Sc4CP (C2/c) by DFT-r2SCAN => volume of the conventional unit cell (Z = 4) 468.0 Å³
AsIn2AlO6 (R3) by CHGNet 0.3.0 (machine-learned potential) => volume of the conventional unit cell (hexagonal axes) 382.9 Å³, number of formula units Z 3, volume per atom 12.76 Å³
HfCaCl6 (R-3) by DFT-HSE06 => volume of the conventional unit cell (hexagonal axes) 670.2 Å³, number of formula units Z 3, volume per atom 27.93 Å³
CuZn2GaTe4 (I-4) by HSE06+D3 => volume of the conventional unit cell (16 atoms) 429.9 Å³
Ni3CoRh2Ti2 (Fmmm) by MACE-MPA-0 (machine-learned potential) => volume of the conventional unit cell 409.2 Å³, number of atoms in the cell 32
MoRuNb (P3m1) by MS-PBEl => volume of the conventional unit cell (3 atoms) 46.83 Å³
Hf3S4SeTe (P3m1) by rev-vdW-DF2 => volume of the conventional unit cell (9 atoms) 212.1 Å³
magnesium sulphate (MgSO4) (I-4) by DFT-PBE => volume of the conventional unit cell 214.4 Å³, number of formula units Z 2, volume per atom 17.87 Å³
MgZn4S4Se (R3m) by DFT (LDA) => volume of the conventional unit cell (hexagonal axes) 598.3 Å³, number of formula units Z 3
AuRuF6 (R-3) by SOGGA (remark: not the ground state) => volume of the conventional unit cell (hexagonal axes, Z = 3) 344.0 Å³
AlCo2W (P4/mmm) by MACE-MPA-0 (machine-learned potential) => volume of the conventional unit cell 49.15 Å³, number of atoms in the cell 4
LiSbSe2 (Fd-3m) by r2SCAN+rVV10 => volume of the conventional unit cell (Z = 16) 1466 Å³
GaIn3PSb3 (R3m) by DFT (LDA) => volume of the conventional unit cell (hexagonal axes) 719.3 Å³, number of formula units Z 3
BiLa3Cs4S8 (R-3m) by r2SCAN+rVV10 => volume of the conventional unit cell (hexagonal axes, Z = 3) 1524 Å³
ZnSiSe3 (R-3) by DFT-PBEsol => volume of the conventional unit cell (hexagonal axes, Z = 6) 638.7 Å³
Au5InP (P4/mmm) by r2SCAN+rVV10 => volume of the conventional unit cell 127.1 Å³, number of atoms in the cell 7
KSnC2O4F (P21/c) by r2SCAN+rVV10 => volume of the conventional unit cell 515.2 Å³, number of atoms in the cell 36, volume per atom 14.31 Å³
hexagonal tantalum diboride by DFT-PBEsol => volume of the conventional unit cell (3 atoms) 27.08 Å³, volume per atom 9.028 Å³
SnCu2Te3 (Cm) by DFT-r2SCAN => volume of the conventional unit cell (12 atoms) 344.5 Å³, volume per atom 28.71 Å³
alpha-SnO (P4/nmm) by MACE-MPA-0 (a learned potential that was trained on PBE), at its own relaxed structure and not DFT's => volume of the conventional unit cell (Z = 2) 76.32 Å³
TaTiSe4 (P2/m) by r2SCAN+D3(BJ) => volume of the conventional unit cell 131.9 Å³, number of atoms in the cell 6
In2Au (I4/mcm) by DFT-PBEsol => volume of the conventional unit cell (12 atoms) 260.2 Å³
Pt4S7Te (R3m) by DFT-r2SCAN => volume of the conventional unit cell (hexagonal axes) 784.6 Å³, number of formula units Z 3, volume per atom 21.79 Å³
NiMn (P4/mmm) by DFT-PBEsol => volume of the conventional unit cell (Z = 1) 22.12 Å³
Nb3Sr2TlO10 (P4/mmm) by DFT-r2SCAN => volume of the conventional unit cell (Z = 1) 234.4 Å³
Bi2Yb (I4/mmm) by r2SCAN+rVV10 => volume of the conventional unit cell 200.6 Å³, number of formula units Z 2
scheelite-type yttrium orthovanadate by PBE0-1/3+SOC => volume of the conventional unit cell 279.4 Å³, number of atoms in the cell 24
PbCsI2Br (P4/mmm) by revPBE+D3 => volume of the conventional unit cell (5 atoms) 239.0 Å³
AuSbTe2 (P3m1) by DFT-PBE => volume of the conventional unit cell 148.4 Å³, number of atoms in the cell 4
Ba2NI (R-3m) by DFT-PBEsol => volume of the conventional unit cell (hexagonal axes) 365.7 Å³, number of formula units Z 3
InRbO (C2/m) by optB86b-vdW => volume of the conventional unit cell (Z = 4) 295.8 Å³, volume per atom 24.65 Å³
WMoO6 (P4mm) by DFT-r2SCAN => volume of the conventional unit cell (8 atoms) 112.3 Å³